With DFT (r2SCAN), we obtain for Ni₂Ir (space group C2/m) a states at Fermi level with spin-orbit coupling of 1.19 per eV per atom and a cohesive energy with spin-orbit coupling of 5.13 eV/atom.
Calculations on MoVTe4 (space group P-3m1) (+2% biaxial strain in the (0001) plane) with hybrid DFT (HSE06) yield a largest spin moment on one atom of 1.481 μB.
With DFT (r2SCAN), we obtain for Ta₄NiGa (space group P4/mcc) an interband ε2 (3 eV) of 17 and an interband ε2 (5 eV) of 11.
With DFT (r2SCAN), we obtain for ScHfZr₄ (space group Immm) a shear modulus of 61.1 GPa, a Young's modulus of 151 GPa, a Poisson ratio of 0.23, a density of 7.17 g/cm³, a hydrostatic bulk modulus of 94.6 GPa and a universal anisotropy index of 0.27.
With DFT (r2SCAN), we obtain for S substituting for Cl in La3Ga4Cl (space group I4/mcm) (1 in 4) a lattice constant a of 8.198 Å, a lattice constant c of 11.44 Å, a mean distance from the doped site to its 6 nearest neighbours of 2.939 Å and a change in volume per atom of 0.124 %.
Calculations on AgIn2AsSe2 (space group I-4m2) with DFT (r2SCAN) yield a formation energy of -0.48 eV/atom.
With DFT (r2SCAN), we obtain for defect chalcopyrite ZnGa₂S₄ (evaluated at temperature T = 300 K) a lattice thermal conductivity within one 100 nm grain (a) of 5.4 W/(m K), a lattice thermal conductivity within one 100 nm grain (b) of 5.4 W/(m K) and a lattice thermal conductivity within one 100 nm grain (c) of 7.2 W/(m K).
With DFT (r2SCAN), we obtain for LiPuOSe (space group P4/nmm) an energy above hull of 2 meV/atom, a cohesive energy of 4.98 eV/atom, a density of 8.05 g/cm³ and a formation energy with spin-orbit coupling of -2.423 eV/atom.
With DFT (r2SCAN), we obtain for Fe₀.₇₃B₀.₁₈Ni₀.₀₉ metallic glass (remark: a learned potential made the glass; this method failed its lab check) a vibrational thermal conductivity at 300 K of 0.95 W/(m K).
With HSE06 + SOC, we obtain for InGaP (43.75% In)/Ge, pseudomorphic on GaAs(110) a hole barrier from the first layer into the second of -1.002 eV, a computed first layer's gap of 1.942 eV and a computed second layer's gap of 0.711 eV.
Calculations on CoIn₄ (space group Im3̄m) with DFT (r2SCAN) yield a field gradient Vzz (Co) of 0.00 ×10²¹ V/m², a field gradient Vzz (In) of -19.9 ×10²¹ V/m², a field gradient's asymmetry (In) of 0.00, a quadrupole coupling size (In) of 371 MHz and a highest NQR line (In) of 61.9 MHz.
With r²SCAN shifted to the HSE06 gap, we obtain for PtSnS (space group Pca2₁) a computed onset above band gap of 0.45 eV, an onset of direct absorption at 10 per μm of 1.65 eV, a direct absorption at 589 nm of 25 per μm and an efficiency of an ideal solar cell 0.5 μm thick by direct absorption of 21.2 %.
With DFT (r2SCAN), we obtain for Ru₅Ir (space group Cm) a states at Fermi level with spin-orbit coupling of 0.76 per eV per atom and a cohesive energy with spin-orbit coupling of 6.18 eV/atom.
With HSE06 + SOC, we obtain for Na2PdSe2 (space group Cmc21) a undoped Seebeck coefficient (a, 900 K) of -721 μV/K and a undoped Seebeck coefficient (b, 900 K) of 439 μV/K.
Calculations on NiRh₂Ir₂ (space group Immm) with DFT (r2SCAN) yield a permittivity at 633 nm (ε1) of -31 and a permittivity at 633 nm (ε2) of 38.
Calculations on Ba₄CaCu₂V₄F₂₈ (space group C2) with r²SCAN+U yield an electron density of states mass of 16 m_e, an effective density of conduction states at 300 K of 1.6e+21 per cm³, a distance to the next conduction band of its spin of 0.03 eV, a distance to the conduction bottom of the other spin of 0.74 eV, a hole density of states mass of 20 m_e and an effective density of valence states at 300 K of 2.3e+21 per cm³.